Computed values

compound & symmetry & system & functional & result \\
\hline
sapphire (alumina) & - & nearest-neighbor Y$_\text{Al}$–La$_\text{Al}$ pair & HSE & E(+1/+2) - E$_{VBM}$ 0.45 eV; E$_{CBM}$ - E(+1/+2) 7.65 eV; E(0/+1) - E$_{VBM}$ 0.94 eV; E$_{CBM}$ - E(0/+1) 7.16 eV; E(−1/0) - E$_{VBM}$ 7.93 eV; E$_{CBM}$ - E(−1/0) 0.18 eV \\
In$_{2}$MoO$_{6}$ & P4$_{2}$/mnm & - & r2SCAN shifted to the HSE06 gap & theoretical excess of the optical onset over the energy gap 0.69 eV; absorption threshold for vertical transitions at α = 10 μm⁻¹ 3.48 eV; direct absorption coefficient at 589 nm 0.00 per μm; limiting efficiency of a 0.5-micrometre-thick solar cell based on the direct absorption spectrum 3.9 % \\
Pb$_{2}$TiO(AsO$_{4}$)$_{2}$ & P2$_{1}$/c & - & HSE & theoretical E$_{g}$ (direct) 3.93 eV; theoretical band gap with SOC 3.88 eV; theoretical min. direct gap (incl. SOC) 3.90 eV \\
NiPd$_{5}$ & R32 & - & r2SCAN + spin-orbit coupling & orbital moment per Ni atom (M ∥ c) 0.119 Bohr magnetons; orbital moment μ$_{L}$ of Ni for spins parallel to the a axis 0.084 Bohr magnetons \\
Gd$_{2}$S$_{3}$ (gadolinium sesquisulfide) & Pnma & - & r²SCAN & elastic modulus c$_{44}$ 40.7 GPa; elastic modulus c$_{55}$ 42.9 GPa; elastic modulus c$_{66}$ 46.1 GPa \\
V$_{3}$C & Pmmn & - & r2SCAN+rVV10 & mean density of states in a window of roughly ±0.2 eV centred on E$_{F}$ 0.552 states/eV per atom \\
Ti$_{4}$WC$_{5}$ & I4/m & - & r²SCAN & bulk modulus B$_{0}$ 292 GPa \\
wurtzite AlN & P63mc & S on N's site next to interstitial N & r²SCAN & E(0/+1) - E$_{VBM}$ 0.98 eV \\